Simulation summary

- LuScO3 in R3c: DFT-r2SCAN volumetric mass density 7.10 g/cc, decomposition energy ΔEd (compound minus competing phases) 39 meV per atom, cohesive energy 7.20 eV/atom